According to SevenNet-l3i5+D3(BJ) (machine-learned potential), Cs2GeCl3I3 [R3m] has a cell volume V (hexagonal axes) of 983.6 Å³, a number of atoms in the cell of 27 and a volume per atom of 36.43 Å³.
At the PBEsol level, hafnium silicate (HfSiO4) [P-6m2] shows a cell volume V of 275.3 Å³, a number of formula units Z of 2 and a volume per atom of 22.94 Å³.
At the r2SCAN level, intermetallic CaLuIr4 [F-43m] shows a cell volume V (24 atoms) of 420.7 Å³.
At the r2SCAN+D3 level, SrCu2O2 [I41/amd] shows a cell volume V (Z = 4) of 286.2 Å³.
At the PBE level, intermetallic Sc2IrIn [Fm-3m] shows a cell volume V (Z = 4) of 309.9 Å³.
At the PBEsol level, intermetallic TaCo2 [Cmcm] shows a cell volume V of 292.8 Å³, a number of atoms in the cell of 24 and a volume per atom of 12.20 Å³.
According to r2SCAN, Zr2Ti3Si4 (zirconium titanium silicide) [P21/c] has a cell volume V (Z = 2) of 292.0 Å³ and a volume per atom of 16.22 Å³.
At the r2SCAN level, CdAlSbSe [I212121] shows a cell volume V (Z = 4) of 463.7 Å³.
At the r2SCAN+rVV10 level, Ag4TeO5 [C2/c] shows a cell volume V of 1070 Å³, a number of atoms in the cell of 80 and a volume per atom of 13.38 Å³.
At the MS2 level, wurtzite GaAs [P63mc] shows a cell volume V of 91.90 Å³ and a number of formula units Z of 2.
At the PBE level, Cs2ZrI6 [Fm-3m] shows a cell volume V of 1759 Å³ and a number of formula units Z of 4.
According to LAK, intermetallic MgZnAg2 [Fm-3m] has a cell volume V of 284.8 Å³, a number of formula units Z of 4 and a volume per atom of 17.80 Å³.
At the HSE06 level, Pb2HgZnS4 (lead mercury zinc sulfide) [P3m1] shows a cell volume V of 226.5 Å³ and a number of atoms in the cell of 8.
According to PET-MAD-S 1.6 (machine-learned potential), MgCdSi2As4 [I-4] has a cell volume V of 379.0 Å³ and a number of formula units Z of 2.
According to r2SCAN+rVV10, Hg5(SO4)S4 [P1] has a cell volume V of 551.3 Å³, a number of formula units Z of 2 and a volume per atom of 19.69 Å³.
At the PET-OMAD-S (machine-learned potential) level, intermetallic SrMgZn2Ga [Imm2] shows a cell volume V of 212.6 Å³ and a number of atoms in the cell of 10.
At the PBE+D3(BJ) level, platinum diarsenide (PtAs2) [P-3m1] shows a cell volume V (3 atoms) of 54.23 Å³.
According to GAM, GaAl2PSb2 [Imm2] has a cell volume V (12 atoms) of 326.0 Å³.
At the HSE06 level, intermetallic RuBi2 [Pnnm] shows a cell volume V (6 atoms) of 140.8 Å³ and a volume per atom of 23.46 Å³.
At the rVV10 level, Pt2BrCl5I2 [Cm] shows a cell volume V (20 atoms) of 520.9 Å³.
At the r2SCAN level, HfV3Co4Si4 [Pm] shows a cell volume V of 148.5 Å³ and a number of formula units Z of 1.
At the PBEsol level, Cd6S3Se2Te [P31m] shows a cell volume V of 327.2 Å³ and a number of atoms in the cell of 12.
At the PET-MAD-S 1.6 (machine-learned potential) level, Zr2PtSi2 (zirconium platinum silicide) [Immm] shows a cell volume V (10 atoms) of 169.0 Å³.
At the r2SCAN+rVV10 level, brannerite-type cadmium metavanadate shows a cell volume V (Z = 2) of 210.6 Å³ and a volume per atom of 11.70 Å³.